Calculations on Mn₂CoNi (P4/mmm) with r2SCAN yield a M_tot per f.u. of 9.06 μB.